First-principles data

GdSi [Pnma, No. 62]
functional: r2SCAN
first-neighbor distance r(Si–Si): 2.48 Å
nearest-neighbour bond length d(Gd–Si): 2.99 Å

AmKSe₂ [R3̄m, No. 166]
functional: r2SCAN+rVV10
width of the energy range where the principal components of Re ε differ in sign: 0.17 eV
absorptive part ε_2 of the interband dielectric function averaged from 800 to 2500 nm: 1.7